Simulation summary

| Crystal | Space group | System | Theory | Remark | Result |
|---|---|---|---|---|---|
| Li2FeTiO4 | Cc | - | r2SCAN+U shifted to the HSE06 gap | - | calculated offset of the absorption onset above the band gap 0.71 eV; direct absorption edge (α = 10 μm⁻¹) 2.24 eV; direct-transition absorption coefficient α(589 nm) 0.17 per μm; ideal solar cell efficiency for a 0.5 μm thick absorber with direct absorption only 12.3 % |
| Sc2CoSi3 | Cm | - | r2SCAN | - | imaginary part of the dielectric constant due to interband transitions at 3 eV 15; imaginary part of the dielectric constant due to interband transitions at 5 eV 12 |
| MnSO4·5H2O | P-1 | - | HSE06 | - | calculated energy gap 5.19 eV |
| Ba4SbSe2Br | I4/mmm, #139 | - | HISS | - | calculated energy gap 1.28 eV |
| Sr2PH | P21/c, #14 | - | r2SCAN | - | average QTAIM charge of Sr 1.43 e; average QTAIM charge of P -2.06 e; average QTAIM charge of H -0.79 e |
| In2SnSe4 | P-3m1, #164 | - | r2SCAN | - | magnetic moment 0.00 Bohr magnetons per atom |
| RbNaLiSb | R3m, #160 | - | r2SCAN+rVV10 shifted to the HSE06 gap | - | calculated offset of the absorption onset above the band gap 0.09 eV; direct absorption edge (α = 10 μm⁻¹) 2.19 eV; direct-transition absorption coefficient α(589 nm) 8.9 per μm; ideal solar cell efficiency for a 0.5 μm thick absorber with direct absorption only 19.9 % |
| SiTiOx glass (Si:Ti = 90:10) | - | - | r2SCAN | a learned potential made the glass | formation energy per atom (ΔE_f) -2.937 eV/atom |
| Ac3SnN | Pm-3m, #221 | - | r2SCAN+rVV10 | - | orbital-resolved DOS at E_F for Ac 6d (eV⁻¹ per Ac atom) 0.71; orbital-resolved DOS at E_F for Ac 5f (eV⁻¹ per Ac atom) 0.11; orbital-resolved DOS at E_F for Sn 5s (eV⁻¹ per Sn atom) 0.017; orbital-resolved DOS at E_F for Sn 5p (eV⁻¹ per Sn atom) 0.18; orbital-resolved DOS at E_F for N 2p (eV⁻¹ per N atom) 0.056 |
| UAu2Al2 | P4/nmm, #129 | - | r2SCAN | - | orbital-resolved DOS at E_F for U 6d (eV⁻¹ per U atom) 0.88; orbital-resolved DOS at E_F for U 5f (eV⁻¹ per U atom) 1.09; orbital-resolved DOS at E_F for Au 5d (eV⁻¹ per Au atom) 0.095; orbital-resolved DOS at E_F for Al 3p (eV⁻¹ per Al atom) 0.34 |
| La2Zn6Ge3 | P-62m, #189 | CB electrons | HSE06 + spin-orbit coupling | - | 300 K Seebeck coefficient when doped to 1e+18 carriers per cubic centimeter -35 μV K⁻¹; 300 K Seebeck coefficient when doped to 1e+19 carriers per cubic centimeter -35 μV K⁻¹; 300 K Seebeck coefficient when doped to 1e+20 carriers per cubic centimeter -36 μV K⁻¹; 300 K Seebeck coefficient when doped to 1e+21 carriers per cubic centimeter -18 μV K⁻¹ |
| Ti4VCo3 | Pmmm, #47 | - | r2SCAN | - | imaginary part of the dielectric constant due to interband transitions at 3 eV 25; imaginary part of the dielectric constant due to interband transitions at 5 eV 8.5 |